Simulation summary

We ran r2SCAN+SOC on CoNiIr2 (space group Cm) and found that its magnetic anisotropy constant K is 3.00 MJ/m³ and its anisotropy energy E_ani is 0.94 meV per magnetic atom. We ran HSE06+D3(BJ) on ordered GaSe₀.₅S₀.₅ (space group R3m, #160) (+1% uniaxial strain along [1-100], other dimensions held) and found that its calculated lowest direct bandgap is 1.956 eV, its energy relative to the unstrained structure is 0.803 meV atom⁻¹ and its tension-positive uniaxial stress is 1.151 GPa. We ran r2SCAN on KCuPdSe5 (space group P21/m) and found that its ΔEf is -0.5 eV atom⁻¹. When Pnma LaScO3(100) on Fm-3m Al(110) is calculated with r2SCAN+rVV10 (remark: an idealized interface; this method failed its lab check), the ion-relaxed inverse interfacial capacitance Ci⁻¹ is 0.4 m²/F and the interface contribution to EOT (relaxed ions) is 0.1 Å.